Simulation summary

SrMg3GeN4 in Cm, No. 8 was studied in r2SCAN shifted to the HSE06 gap, where its refractive index at 589 nm in a direction 22° from the a axis equals 2.30, its refractive index n_b at 589 nm equals 2.32 and its refractive index (589 nm, 23° from c) equals 2.34. Within r2SCAN shifted to the HSE06 gap, CmCl3 in P63/m is found to have a n_⊥c (λ = 589 nm) of 1.92 and a c-axis refractive index at 589 nm of 1.97. Within r2SCAN+rVV10 shifted to the HSE06 gap, Fr2NpO3 in Cmc21, No. 36 is found to have a real part of the refractive index for E ∥ a at 589 nm of 1.91, a refractive index n_b at 589 nm of 2.04 and a c-axis refractive index at 589 nm of 2.23. C14H10Cl2Cu2N4 in P21/c, No. 14 was studied in r2SCAN+rVV10 shifted to the HSE06 gap, where its refractive index (589 nm, 4° from c) equals 2.07, its refractive index at 589 nm nearly parallel to a* equals 2.18 and its refractive index n_b at 589 nm equals 2.51. BaMg2MnH8 in P42/mmc, No. 131 was studied in r2SCAN shifted to the HSE06 gap, where its n_⊥c (λ = 589 nm) equals 2.03 and its c-axis refractive index at 589 nm equals 2.08. Within r2SCAN+rVV10 shifted to the HSE06 gap, CsNbOBr4 in C2, No. 5 is found to have a refractive index n_b at 589 nm of 2.01, a refractive index n for 589 nm light polarised almost normal to the a–b plane of 2.27 and a refractive index at 589 nm in a direction 3° from the a axis of 2.40. Within r2SCAN+U+rVV10 shifted to the HSE06 gap, potassium hexachloromolybdate(IV) in C2/m, No. 12 is found to have a refractive index (589 nm, 44° from c) of 2.00, a n(589 nm) at 44° from the b axis of 2.06 and a refractive index at 589 nm nearly parallel to a* of 2.16. Within r2SCAN shifted to the HSE06 gap, La2Cu2O2TeS in P4mm, No. 99 is found to have a n_⊥c (λ = 589 nm) of 2.89 and a c-axis refractive index at 589 nm of 2.75. Within r2SCAN+rVV10 shifted to the HSE06 gap, ScAlTe3 in Ama2, No. 40 is found to have a real part of the refractive index for E ∥ a at 589 nm of 3.58, a refractive index n_b at 589 nm of 3.09 and a c-axis refractive index at 589 nm of 3.55. RbGeVTe3 in P21/m, No. 11 was studied in r2SCAN+rVV10 shifted to the HSE06 gap, where its refractive index n_b at 589 nm equals 2.92, its refractive index at 589 nm in a direction 35° from the a axis equals 3.19 and its refractive index (589 nm, 12° from c) equals 3.69. Within r2SCAN shifted to the HSE06 gap, NaNp2F7 in C2/m is found to have a refractive index at 589 nm in a direction 46° from the a axis of 1.57, a refractive index n_b at 589 nm of 1.58 and a refractive index (589 nm, 28° from c) of 1.62. Within r2SCAN+rVV10 shifted to the HSE06 gap, C11H11NO6 in P-1, No. 2 is found to have a refractive index at 589 nm nearly parallel to a* of 1.57, a refractive index (589 nm, 36° from c) of 1.84 and a n(589 nm) at 49° from the b axis of 1.92. Ba2La3Ti3NbO15 in P3c1, No. 158 was studied in r2SCAN shifted to the HSE06 gap, where its n_⊥c (λ = 589 nm) equals 2.28 and its c-axis refractive index at 589 nm equals 2.14. Within r2SCAN shifted to the HSE06 gap, KDP (potassium dihydrogen phosphate) in I-42d, No. 122 is found to have a n_⊥c (λ = 589 nm) of 1.55 and a c-axis refractive index at 589 nm of 1.50. Experimentally, it has a refractive index of 1.5074 (KDP, single crystal, at 633 nm, in the basal plane) and a refractive index of 1.5461 (single crystal, at 213.856 nm, along c, 298 K, relative to air). AcTh2GeN5 in I4/mcm, No. 140 was studied in r2SCAN shifted to the HSE06 gap, where its n_⊥c (λ = 589 nm) equals 2.83 and its c-axis refractive index at 589 nm equals 2.78. KNa2AcBr6 in R3 was studied in r2SCAN+rVV10 shifted to the HSE06 gap, where its n_⊥c (λ = 589 nm) equals 1.75 and its c-axis refractive index at 589 nm equals 1.74.